Computed values

monoclinic Bi₁₂CoIn₃O₂₈ [No. 5] | HSE06 hybrid DFT | calculated band gap 1.75 eV